Q: What does r2SCAN give for cubic CeOs₄P₁₂ in Im-3, #204 (T = 600 K)?
A: The cubic-to-harmonic force ratio in percent at classical thermal displacements is 17, the four-phonon percentage of the total scattering rate of heat-carrying phonons is 6 and the coherences' conductivity κ_C as a percentage of total lattice thermal conductivity is 3.

Task: estimate the r2SCAN result for Ir3ZnIn2 in P4/mmm.
Answer: N(E_F) with SOC 0.21 per eV per atom

Q: What does r2SCAN give for tetragonal CaGaPt₂Zn in I-4m2, #119?
A: The ε_1 at 633 nm is -5.7 and the imaginary part of the dielectric function at 633 nm is 13.

Q: What does r2SCAN give for monoclinic IrNaO₆Sr₂ in P2₁/c, #14?
A: The ΔE to next VB (same spin) is 0.00 eV.

Q: What does PBEsol give for orthorhombic Pd₃V in Fmmm, #69?
A: The average DOS within approximately ±0.4 eV of the Fermi level is 0.844 states/eV per atom and the largest atomic spin magnetic moment is 0.826 μ_B.

Task: estimate the r2SCAN+U result for layered lithium chromium oxide.
Answer: density ρ 4.33 g/cc and energy relative to competing phases -139 meV/atom

Task: estimate the r2SCAN result for Ti6VTe2 in P-62m.
Answer: volume 18 Å^3/atom

Q: What does r2SCAN give for tetragonal Ge₃Ir₄Sr₂Zr in P-4m2, #115?
A: The Zr 4d electron count per atom (filled states) is 3.0, the occupied Zr 4d band center relative to the Fermi level is -2.99 eV, the Ir 5d electron count per atom (filled states) is 8.2, the occupied Ir 5d band center relative to the Fermi level is -2.93 eV, the Ge 4s electron count per atom (filled states) is 1.5 and the occupied Ge 4s band center relative to the Fermi level is -9.49 eV.